Task: estimate the PBE0-1/3 result for triclinic Cd$_2$Hg$_4$TeS$_3$Se$_2$ (space group P1, no. 1) (remark: doubtful: it includes the strain energy of another functional's geometry).
Answer: energy of mixing from CdHg2S2Se and CdHg2Te2Se in the Cmc21 structure 10.12 meV/atom

Q: What does r2SCAN meta-GGA give for aravaipaite (Pb$_3$AlF$_9$·H$_2$O) (space group P-1, no. 2)?
A: The bulk over shear modulus is 2.47, the longitudinal sound speed is 3.57 km/s, the transverse sound speed is 1.83 km/s, the mean sound speed is 2.05 km/s, the Debye temperature is 260 K and the minimum lattice thermal conductivity is 0.73 W/(m K).